r²SCAN+rVV10 run on monoclinic tin selenohypodiphosphate in No. 14, at 300 K finished: lattice thermal conductivity within one 100 nm grain (a) = 0.51 W/(m K), lattice thermal conductivity within one 100 nm grain (b) = 0.35 W/(m K), lattice thermal conductivity within one 100 nm grain (c) = 0.44 W/(m K)
rev-vdW-DF2 run on Sb4O2S2TeSe in P-1, P-1 order with 67% unlike pairs finished: energy relative to the Cm order = 1.424 meV/atom
HSE06 run on tetragonal Cs2AuO2 in No. 139 finished: calculated least direct gap = 1.70 eV
r²SCAN run on tetragonal Mg2HfSn in No. 123 finished: formation energy = -0.2 eV per atom
r²SCAN run on Ge3SiO8 in P3221 finished: mean phonon frequency (Ge) = 303 cm-1, mean phonon frequency (Si) = 592 cm-1, mean phonon frequency (O) = 507 cm-1
LDA run on tetragonal MgCd2ZnSe4 in No. 111 finished: volume = 26 Å³ per atom
rVV10 run on ZrTaVMoS8 in Pmm2 finished: magnetic moment = 0.1 μB per atom
r²SCAN+U run on Na2LiCoF6 in I4/m finished: volume = 11 Å³ per atom
r²SCAN+rVV10 run on CsTbHgSe3 in Cmcm finished: density = 6.53 g/cm³, energy above competing phases = -15 meV/atom
HSE06+D3(BJ) run on monoclinic MgTaVO2F8 in No. 8 finished: calculated smallest direct gap = 4.249 eV, shear modulus (Hill average) = 12.04 GPa, Young's modulus (Hill average) = 31.34 GPa, Poisson's ratio (Hill average) = 0.301
r²SCAN run on Ca2Pt6P in C2/m finished: resistivity times mean free path along worst axis = 21.4 ×10⁻¹⁶ Ω m²
r²SCAN run on tetragonal Sc2RhSn in No. 123 finished: bulk modulus = 98 GPa
HSE06 run on tetragonal tungsten oxytetrafluoride in No. 79, Cl on the O site (remark: further charges may be stable) finished: transition level above valence band (+1/0) = 4.06 eV, transition level below conduction band (+1/0) = 2.22 eV
r²SCAN+rVV10 run on Rb8ThO6 in R-3 finished: energy above hull = 43 meV/atom, cohesive energy = 3.75 eV/atom, density = 5.10 g/cm³, formation energy with spin-orbit coupling = -1.749 eV/atom
r²SCAN+rVV10 run on orthorhombic CeErTe3 in No. 63 (remark: 4f levels left out) finished: calculated least direct gap = 0.50 eV
r²SCAN with HSE06 band edges run on CaY2O4 in Cmcm, Y vacancy (remark: further charges may be stable) finished: emission width at 300 K (electron capture at charge -2) = 0.63 eV
PBEsol run on LiSmPd2P2 in P-3m1 finished: magnetic moment = 0.9 μB per atom
r²SCAN run on monoclinic Pb2Hf2ZrO8 in No. 12, at 10 GPa finished: volume = 14 Å³ per atom
PET-MAD-S 1.6 (machine-learned potential) run on CoIrGe2 in Pmn21, +1% uniaxial strain along [010] finished: lowest optical phonon at the zone centre (negative if imaginary) = 89.52 cm⁻¹
r²SCAN run on orthorhombic Y2CuGe4 in No. 38 finished: formation energy = -0.6 eV per atom
HSE06 run on B1 lithium hydride finished: calculated band gap = 4.0 eV
r²SCAN+rVV10 run on Al(111)/ilmenite-type CaSnO3(0001) stack (remark: this method failed a lab check: work of separation) finished: work of separation = 0.492 J/m²
r²SCAN run on ScMg3Zn4 in I4/mmm finished: interband ε2 (3 eV) = 15, interband ε2 (5 eV) = 4.2
r²SCAN run on sinoite (disilicon dinitride oxide), pair made of P on the Si site and P on the Si site (remark: some electrons of P_Si–P_Si(-4) may be the host's own; P_Si–P_Si(-4) may not be converged) finished: metastable transition level above valence band (-3/-4) = 5.23 eV